Compound & Space group & Case & Method & Remark & Result & lab value \\
\hline
LaIrAuGa2 & P4/nmm & - & r2SCAN & - & EFG V_zz (La) 7.33 ×10²¹ V/m²; EFG asymmetry (La) 0.00; absolute value of the nuclear quadrupole coupling constant of lanthanum 36.5 MHz; highest La NQR frequency 7.82 MHz & - \\
YLiRb2At6 & Fm-3m & - & HSE06 & - & theoretical E_g^dir 3.38 eV; theoretical electronic band gap E_g with SOC included 2.69 eV; theoretical spin-orbit-corrected direct band-gap energy 2.69 eV & - \\
KPuTiO6 & P-31c & - & r2SCAN & - & m_h* (ab plane) 10 m_0; hole eff. mass (c direction) 11 m_0 & - \\
rock-salt LiBr & - & at the r²SCAN equilibrium geometry & r²SCAN with independent particles and r²SCAN's gap, at long wavelengths & - & index of refraction 1.84; birefringence 0.000 & refractive index = 1.784 (at 589 nm, 298 K) \\
Pnma TiSi(001) on P42/mnm TiO2(110) & - & - & r²SCAN+rVV10 with HSE06 band edges & this method failed a lab check: a barrier's change between two metals on one substrate & Φ_Bn 0.404 eV; Φ_Bp 2.97 eV & - \\
bixbyite In2O3 & Ia-3 & -1.2% biaxial strain in the (001) plane & PBEsol & doubtful & static dielectric constant 11.1 & - \\
Ca3AsBr3 & Pm-3m & - & r²SCAN+D3(BJ) & - & frequency of the lowest Γ-point optical mode (negative values denote imaginary frequencies) 44.03 cm-1; ε_∞ (isotropic average) 4.580; direction-averaged n(0) 2.140; Δn (n_e − n_o) 0.000 & - \\
Y3Gd5O12 & I212121 & - & HSE06 & - & theoretical E_g^dir 5.33 eV & - \\